Calculated properties

Crystal; Symmetry; Functional; Remark; Magnetic moment [μB/formula unit]
Zr₂TiVN₄; #166; r2SCAN; -; 0.00
MnCo; #221; PBE; -; 4.03
Nb2Ni3Si; P63/mmc; r2SCAN; -; 3.03
Cu₃Ni₄SnV₁₆O₄₈; #5; HSE06; the magnetic order is undecided; 9.00
RbBaYWO₆; #131; r2SCAN; -; 0.00
IrCu; Pm-3m; HSE06; another spin order may be lower; 1.14
La₂AlO₄; #139; r2SCAN; -; 0.00
LiSbBr₆; #148; HSEsol; -; 0.00
CeZnIn; #194; rev-vdW-DF2; other calculations of this phase find no net moment; 0.78
UCu2Si2; P4/nmm; HSE12s; another spin order may be lower; 2.14
tetragonal Cu₃AsS₄; -; r2SCAN; -; 0.00
rubidium tetrafluoroberyllate; #62; r2SCAN; -; 0.00
RbK2BiSe3; P213; r²SCAN+rVV10; -; 0.00
HgZn15Ti16O48; R3; r²SCANh; -; 0.00
Ti₉Cd₂Tl₂Al₂C₅; #160; r2SCAN; -; 0.00
BeW₆O₁₂; #146; PBEsol; -; 0.00
CsTi₃Bi₂Sb₃; #194; r²SCAN+rVV10; -; 0.00
Sc6GaN6; P4/nmm; r2SCAN; -; 0.00
NiRhIr₈; #83; r2SCAN; -; 1.3
tungsten dioxydibromide; #9; optB86b-vdW; -; 0.00
PrCu₂Si₂; #139; r²SCAN+rVV10; 4f moments left out; 0.00
CsCu₅Se₃; #51; r2SCAN; -; 0.00
Mn3Ge; P63/mmc; LDA; -; 4.22
Hf₃VFe₄; #123; WC; -; 0.99